Task: estimate the LAK result for α-tin.
Answer: volume of the unit cell (8 atoms) 304.5 Å³

Q: What does DFT (r2SCAN) give for PrFe4As12 in Im-3?
A: The volume of the unit cell is 572.9 Å³ and the number of atoms in the cell is 34.

Q: What does DFT (r2SCAN) give for Nb$_{8}$Au in I4/mmm?
A: The unit cell volume (Z = 2) is 322.7 Å³.

Q: What does hybrid DFT (HSE06) give for SrLa$_{2}$O$_{2}$F$_{4}$ in I4/mmm?
A: The unit cell volume is 267.6 Å³, the number of formula units Z is 2 and the volume per atom is 14.87 Å³.

Task: estimate the MS0 result for Ca$_{3}$AlN$_{3}$ in P4/mmm.
Answer: cell volume V 114.9 Å³ and number of atoms in the cell 7

Task: estimate the DFT (r2SCAN) result for Fe3Pt3Sb2As in P-6.
Answer: volume of the unit cell (9 atoms) 158.5 Å³

Task: estimate the MACE-MPA-0 (machine-learned potential) result for LaTi2AlO6 in Pmn21.
Answer: unit cell volume (20 atoms) 224.5 Å³ and volume per atom 11.23 Å³

Q: What does DFT (PBEsol) give for In$_{4}$SiO$_{8}$ in C2/m?
A: The conventional cell volume (Z = 2) is 334.3 Å³ and the volume per atom is 12.86 Å³.

Q: What does DFT (r2SCAN) give for CoAl$_{7}$Si$_{8}$O$_{28}$ in P1?
A: The conventional cell volume (Z = 1) is 466.8 Å³.

Task: estimate the DFT (r2SCAN) result for Ho$_{3}$HfRh$_{4}$ in P4/mmm.
Answer: volume of the conventional unit cell 150.7 Å³ and number of formula units Z 1

Task: estimate the hybrid DFT (HSE06) result for LiBa4Ga5Se12 in P-421c.
Answer: volume of the conventional unit cell (Z = 2) 1238 Å³

Task: estimate the DFT (PBEsol) result for VTiC$_{2}$ in P-6m2.
Answer: volume of the conventional unit cell (Z = 1) 43.95 Å³

Q: What does hybrid DFT (HSE06) give for Pd$_{2}$AsTe in P-6m2?
A: The unit-cell volume is 77.37 Å³ and the number of atoms in the cell is 4.

Task: estimate the PET-OMat-S (machine-learned potential) result for Co8Fe4Si3Ge in P4/mmm (remark: doubtful: it relaxed to a cell whose proportions differ from the given one's by over 8%).
Answer: cell volume 179.0 Å³, number of formula units Z 1 and volume per atom 11.18 Å³

Task: estimate the DFT (PBEsol) result for magnesium molybdate (MgMoO$_{4}$) in Cmcm.
Answer: volume of the conventional unit cell (24 atoms) 314.0 Å³

Q: What does vdW-DF2 give for cobalt trichloride (CoCl$_{3}$) in R-3?
A: The unit cell volume (hexagonal axes) is 533.1 Å³ and the number of formula units Z is 6.